First-principles data

## Rb2MgBr3Cl (space group Immm)
r2SCAN+rVV10 results
ΔE_hull: 7 meV/atom
cohesion energy: 3.32 eV atom⁻¹
crystallographic density Dx: 3.53 g cm⁻³

## Ti3Mo2Au (space group P4/mmm)
DFT-r2SCAN results
ε2^inter(0.5 eV): 87
ε2^inter(0.75 eV): 71
ε2^inter(1 eV): 54
ε2^inter(1.25 eV): 37
ε2^inter(1.5 eV): 28
ε2^inter(2 eV): 23

## strontium silver fluoride (SrAg2F6) (space group Cmcm)
DFT-r2SCAN results
ratio of bulk modulus to shear modulus: 3.05
longitudinal wave velocity: 3.43 km s⁻¹
transverse speed of sound: 1.64 km s⁻¹
average speed of sound: 1.84 km s⁻¹
ΘD: 218 K
κ_min: 0.59 W/m·K

## Pt6AgAu (space group P4/mmm), 1 + 1 superlattice
DFT-PBEsol results
volume: 15.4 Å3/atom